Calculated properties

Task: estimate the r2SCAN+U result for Mn2GeO4 [Fd-3m].
Answer: total magnetic moment 0.00 μB per formula unit

Q: What does r²SCAN give for N6Y2Zr3 [C2/m, monoclinic]?
A: The net magnetic moment is 0.00 μB/formula unit.

Task: estimate the r²SCAN result for B2CoMo [Pnma, orthorhombic] (remark: the magnetic order is undecided).
Answer: magnetic moment 0.00 μB per formula unit

Q: What does GGA-PBEsol give for Co5Ni [P2/m] (remark: another spin order may be lower)?
A: The total spin moment is 8.74 μB/formula unit.

Task: estimate the v2-sregTM result for Ir6MnRu [P4/mmm, tetragonal].
Answer: net moment per formula unit 0.00 μB

Q: What does PBE+D3(BJ) give for HfS6TaV [P3m1, trigonal] (remark: another spin order may be lower)?
A: The net magnetisation is 1.05 μB per formula unit.

Task: estimate the r²SCAN result for Hf3N2 [I4/mmm, tetragonal].
Answer: net magnetic moment 0.00 μB per formula unit

Q: What does r²SCAN give for Ba2Fe2NP2 [C2/m, monoclinic]?
A: The net moment is 0.00 μB/formula unit.

Task: estimate the GGA-PBEsol result for CrNi4Y [F-43m, cubic] (remark: another spin order may be lower).
Answer: net magnetisation 5.11 μB per formula unit

Task: estimate the r²SCAN result for Mn11Mo2Ti6 [P-6m2, hexagonal].
Answer: magnetic moment 0.00 μB/formula unit

Q: What does r²SCAN give for AgNb3Se6 [P63/mcm]?
A: The magnetic moment is 0.00 μB per formula unit.

Task: estimate the r²SCAN result for Eu2RuH6 [Fm-3m].
Answer: net magnetic moment per f.u. 14.00 Bohr magnetons